When Li3TaO4 [P2/c] is calculated with r²SCAN, the vibrational contribution to the free energy at 50 K is 70 meV/atom, the vibrational contribution to the free energy at 100 K is 69 meV/atom, the vibrational contribution to the free energy at 200 K is 62 meV/atom, the vibrational contribution to the free energy at 298 K is 48 meV/atom, the vibrational contribution to the free energy at 600 K is -30 meV/atom and the vibrational contribution to the free energy at 1000 K is -189 meV/atom. When elpasolite Cs2NaYF6 is calculated with r²SCAN, the vibrational contribution to the free energy at 50 K is 34 meV/atom, the vibrational contribution to the free energy at 100 K is 29 meV/atom, the vibrational contribution to the free energy at 200 K is 9 meV/atom, the vibrational contribution to the free energy at 298 K is -21 meV/atom, the vibrational contribution to the free energy at 600 K is -157 meV/atom and the vibrational contribution to the free energy at 1000 K is -396 meV/atom. We ran r²SCAN+U on NiGeF6 [R-3] and found that its vibrational contribution to the free energy at 50 K is 61 meV/atom, its vibrational contribution to the free energy at 100 K is 59 meV/atom, its vibrational contribution to the free energy at 200 K is 50 meV/atom, its vibrational contribution to the free energy at 298 K is 33 meV/atom, its vibrational contribution to the free energy at 600 K is -57 meV/atom and its vibrational contribution to the free energy at 1000 K is -233 meV/atom. When CrSnSbO6 [P42nm] is calculated with r²SCAN+U, the vibrational contribution to the free energy at 50 K is 76 meV/atom, the vibrational contribution to the free energy at 100 K is 75 meV/atom, the vibrational contribution to the free energy at 200 K is 69 meV/atom, the vibrational contribution to the free energy at 298 K is 56 meV/atom, the vibrational contribution to the free energy at 600 K is -17 meV/atom and the vibrational contribution to the free energy at 1000 K is -169 meV/atom. When C10H16N2O8 [P-1] is calculated with r²SCAN+rVV10, the vibrational contribution to the free energy at 50 K is 214 meV/atom, the vibrational contribution to the free energy at 100 K is 213 meV/atom, the vibrational contribution to the free energy at 200 K is 207 meV/atom, the vibrational contribution to the free energy at 298 K is 198 meV/atom, the vibrational contribution to the free energy at 600 K is 150 meV/atom and the vibrational contribution to the free energy at 1000 K is 52 meV/atom. We ran r²SCAN+U on Fe2(SeO4)3 [R-3] and found that its vibrational contribution to the free energy at 50 K is 75 meV/atom, its vibrational contribution to the free energy at 100 K is 73 meV/atom, its vibrational contribution to the free energy at 200 K is 63 meV/atom, its vibrational contribution to the free energy at 298 K is 46 meV/atom, its vibrational contribution to the free energy at 600 K is -40 meV/atom and its vibrational contribution to the free energy at 1000 K is -208 meV/atom. When Hg2CdSe2S [Cmc21] is calculated with r²SCAN+rVV10, the vibrational contribution to the free energy at 50 K is 20 meV/atom, the vibrational contribution to the free energy at 100 K is 11 meV/atom, the vibrational contribution to the free energy at 200 K is -21 meV/atom, the vibrational contribution to the free energy at 298 K is -64 meV/atom, the vibrational contribution to the free energy at 600 K is -239 meV/atom and the vibrational contribution to the free energy at 1000 K is -532 meV/atom. We ran r²SCAN on Zn2MnS3 [Cc] and found that its vibrational contribution to the free energy at 50 K is 39 meV/atom, its vibrational contribution to the free energy at 100 K is 35 meV/atom, its vibrational contribution to the free energy at 200 K is 19 meV/atom, its vibrational contribution to the free energy at 298 K is -7 meV/atom, its vibrational contribution to the free energy at 600 K is -129 meV/atom and its vibrational contribution to the free energy at 1000 K is -349 meV/atom. We ran r²SCAN on GdGaGe2O7 [P21/c] and found that its vibrational contribution to the free energy at 50 K is 73 meV/atom, its vibrational contribution to the free energy at 100 K is 71 meV/atom, its vibrational contribution to the free energy at 200 K is 62 meV/atom, its vibrational contribution to the free energy at 298 K is 46 meV/atom, its vibrational contribution to the free energy at 600 K is -38 meV/atom and its vibrational contribution to the free energy at 1000 K is -204 meV/atom. When Ba2ZnAs2 [Cmc21] is calculated with r²SCAN+rVV10, the vibrational contribution to the free energy at 50 K is 20 meV/atom, the vibrational contribution to the free energy at 100 K is 13 meV/atom, the vibrational contribution to the free energy at 200 K is -14 meV/atom, the vibrational contribution to the free energy at 298 K is -53 meV/atom, the vibrational contribution to the free energy at 600 K is -218 meV/atom and the vibrational contribution to the free energy at 1000 K is -495 meV/atom. We ran r²SCAN on BaGdO2 [R-3m] and found that its vibrational contribution to the free energy at 50 K is 40 meV/atom, its vibrational contribution to the free energy at 100 K is 37 meV/atom, its vibrational contribution to the free energy at 200 K is 21 meV/atom, its vibrational contribution to the free energy at 298 K is -5 meV/atom, its vibrational contribution to the free energy at 600 K is -124 meV/atom and its vibrational contribution to the free energy at 1000 K is -342 meV/atom. We ran r²SCAN on GdRe4Si2 [Pnnm] and found that its vibrational contribution to the free energy at 50 K is 39 meV/atom, its vibrational contribution to the free energy at 100 K is 36 meV/atom, its vibrational contribution to the free energy at 200 K is 20 meV/atom, its vibrational contribution to the free energy at 298 K is -6 meV/atom, its vibrational contribution to the free energy at 600 K is -127 meV/atom and its vibrational contribution to the free energy at 1000 K is -347 meV/atom. We ran r²SCAN on SrCF [C2/m] and found that its vibrational contribution to the free energy at 50 K is 56 meV/atom, its vibrational contribution to the free energy at 100 K is 53 meV/atom, its vibrational contribution to the free energy at 200 K is 39 meV/atom, its vibrational contribution to the free energy at 298 K is 16 meV/atom, its vibrational contribution to the free energy at 600 K is -97 meV/atom and its vibrational contribution to the free energy at 1000 K is -302 meV/atom. We ran r²SCAN on SrRuSbO6 [P312] and found that its vibrational contribution to the free energy at 50 K is 68 meV/atom, its vibrational contribution to the free energy at 100 K is 67 meV/atom, its vibrational contribution to the free energy at 200 K is 57 meV/atom, its vibrational contribution to the free energy at 298 K is 41 meV/atom, its vibrational contribution to the free energy at 600 K is -45 meV/atom and its vibrational contribution to the free energy at 1000 K is -215 meV/atom. When NaErCl4 [P2/c] is calculated with r²SCAN+rVV10, the vibrational contribution to the free energy at 50 K is 27 meV/atom, the vibrational contribution to the free energy at 100 K is 22 meV/atom, the vibrational contribution to the free energy at 200 K is -2 meV/atom, the vibrational contribution to the free energy at 298 K is -36 meV/atom, the vibrational contribution to the free energy at 600 K is -184 meV/atom and the vibrational contribution to the free energy at 1000 K is -439 meV/atom. When Ag6MgF8 [R-3] is calculated with r²SCAN, the vibrational contribution to the free energy at 50 K is 33 meV/atom, the vibrational contribution to the free energy at 100 K is 27 meV/atom, the vibrational contribution to the free energy at 200 K is 6 meV/atom, the vibrational contribution to the free energy at 298 K is -26 meV/atom, the vibrational contribution to the free energy at 600 K is -166 meV/atom and the vibrational contribution to the free energy at 1000 K is -410 meV/atom.